{"formula": "Cs2BaPbSb2", "sg": "Pmc21", "xc": "r2SCAN shifted to the HSE06 gap+SOC", "n(0)": 3.23, "ion-clamped dielectric constant": 10.5, "n at 589 nm": 3.58, "birefringence in the long-wavelength limit": 0.509, "optical birefringence at 589 nm": 0.476, "absorption threshold for vertical transitions at α = 1 μm⁻¹ [eV]": 0.76}
{"formula": "Rb4Hg3Cl10", "sg": "I4/mmm", "xc": "r2SCAN+rVV10 shifted to the HSE06 gap", "n(0)": 1.87, "ion-clamped dielectric constant": 3.50, "n at 589 nm": 1.96, "birefringence in the long-wavelength limit": 0.001, "optical birefringence at 589 nm": 0.009, "absorption threshold for vertical transitions at α = 1 μm⁻¹ [eV]": 2.67}
{"formula": "CmV(PO4)2", "sg": "C2", "xc": "r2SCAN+U shifted to the HSE06 gap", "n(0)": 1.79, "ion-clamped dielectric constant": 3.20, "n at 589 nm": 1.81, "birefringence in the long-wavelength limit": 0.079, "optical birefringence at 589 nm": 0.090, "Abbe's number": 48}
{"formula": "C8H5MnO3", "sg": "P21/c", "xc": "r2SCAN+rVV10 shifted to the HSE06 gap", "n(0)": 1.83, "ion-clamped dielectric constant": 3.34, "n at 589 nm": 1.87, "birefringence in the long-wavelength limit": 0.039, "optical birefringence at 589 nm": 0.048, "Abbe's number": 28}
{"formula": "NaCaCrH6", "sg": "F-43m", "xc": "r2SCAN shifted to the HSE06 gap", "n(0)": 1.84, "ion-clamped dielectric constant": 3.38, "n at 589 nm": 1.88, "Abbe's number": 28, "absorption threshold for vertical transitions at α = 1 μm⁻¹ [eV]": 5.02, "computed E_onset − Eg [eV]": 0.36}
{"formula": "GaPO₃S", "sg": "P1", "xc": "r2SCAN shifted to the HSE06 gap", "n(0)": 1.75, "ion-clamped dielectric constant": 3.05, "n at 589 nm": 1.77, "birefringence in the long-wavelength limit": 0.196, "optical birefringence at 589 nm": 0.215, "Abbe's number": 41}
{"formula": "double perovskite RuLa₂LiO₆", "xc": "r2SCAN shifted to the HSE06 gap", "n(0)": 2.31, "ion-clamped dielectric constant": 5.33, "n at 589 nm": 2.44, "birefringence in the long-wavelength limit": 0.040, "optical birefringence at 589 nm": 0.067, "absorption threshold for vertical transitions at α = 1 μm⁻¹ [eV]": 2.82}
{"formula": "PbO", "sg": "Fmm2", "xc": "r2SCAN+rVV10 shifted to the HSE06 gap", "n(0)": 2.38, "ion-clamped dielectric constant": 5.67, "n at 589 nm": 2.55, "birefringence in the long-wavelength limit": 0.165, "optical birefringence at 589 nm": 0.235, "Abbe's number": 9.6, "measured": "PbO (massicot, Pbcm): size of the birefringence = 0.2 (at 671 nm, greatest minus least index, Li light); PbO (phase not stated): refractive index = 2.51 (at 590 nm)"}